trigonal CaTc2O8 in P-3m1 / r2SCAN+rVV10 / unit cell volume 168.7 Å³ / number of atoms in the cell 11
SrSiO3 in Pna21 / r2SCAN / volume of the unit cell 342.2 Å³ / number of atoms in the cell 20
trigonal Mg5Ni8O13 in P3 / r2SCAN+U / conventional cell volume 716.8 Å³ / number of atoms in the cell 78
triclinic SrTaO2N in P-1 / HSE06 / unit cell volume 143.4 Å³ / number of formula units Z 2
orthorhombic ordered Ga2Al2Ge0.5Si0.5Sb2Te in P222 / r2SCAN+rVV10 / volume of the unit cell (32 atoms) 879.4 Å³
rhombohedral Cd2AlBiO6 in R3 / MACE-MPA-0 (machine-learned potential) / volume of the conventional unit cell (hexagonal axes, Z = 3) 368.8 Å³ / volume per atom 12.29 Å³
wurtzite InN in P63mc / PET-MAD (a learned potential that was trained on r2SCAN), at its own relaxed structure and not DFT's / unit cell volume (4 atoms) 62.20 Å³
tetragonal Sr2TaPt4Si3 in P-4m2 / PET-OMat-S (machine-learned potential) / volume of the conventional unit cell 192.5 Å³ / number of atoms in the cell 10 / volume per atom 19.25 Å³
In4Al2NSbAs4 in Pm / vdW-DF3-opt2 / cell volume (Z = 1) 304.0 Å³
monoclinic NaMgAlSe3 in C2/c / MACE-MPA-0 (machine-learned potential) / unit cell volume 610.0 Å³ / number of atoms in the cell 24
Cu2ZrTe3 in C2/m / r2SCAN+rVV10 / conventional cell volume (24 atoms) 596.2 Å³ / volume per atom 24.84 Å³
rhombohedral Ba2Pd3Ag8Cd6 in R-3m / r2SCAN / unit cell volume (hexagonal axes) 1208 Å³ / number of formula units Z 3
rhombohedral ordered AlP0.5As0.5 in R3m / PBEsol / unit-cell volume (hexagonal axes) 259.9 Å³ / number of atoms in the cell 12 / volume per atom 21.66 Å³
hexagonal Cu3Ni in P6_3/mmc / r2SCAN / cell volume 89.49 Å³ / number of formula units Z 2
cristobalite-type BPO4 in I-4 / r2SCAN / volume of the unit cell (12 atoms) 126.1 Å³
orthorhombic Ta2O5 in Pmmn / r2SCAN / volume of the unit cell (14 atoms) 194.2 Å³ / volume per atom 13.87 Å³
orthorhombic MgCd2Sc3Ta3 in Fmm2 / PET-OMat-S (machine-learned potential) / unit cell volume (36 atoms) 738.2 Å³
rhombohedral Hg2Cd3S3Se2 in R3m / HSE06 / conventional cell volume (hexagonal axes) 812.8 Å³ / number of formula units Z 3 / volume per atom 27.09 Å³
trigonal MgBeSi3C4 in P3m1 / PBE / cell volume 89.73 Å³ / number of atoms in the cell 9 / volume per atom 9.970 Å³
tetragonal VMn2 in I4/mmm / HSE06 / unit cell volume 67.11 Å³ / number of formula units Z 2
cubic RbBH4 in F-43m / LDA / cell volume V (Z = 4) 296.4 Å³
tetragonal Mn6FeCo in P4/mmm / r2SCAN / volume of the unit cell (8 atoms) 101.9 Å³ / volume per atom 12.74 Å³
tetragonal NbZn6Sn in P4/mmm / optB88-vdW / conventional cell volume (Z = 1) 136.2 Å³
tetragonal Au2AgGa in P4/mmm / r2SCAN / conventional cell volume (Z = 1) 68.28 Å³